DFT results

1. TiSnN<sub>2</sub> in R-3m: PET-OMAD-S (machine-learned potential) cell volume (hexagonal axes, 12 atoms) 144.7 Å³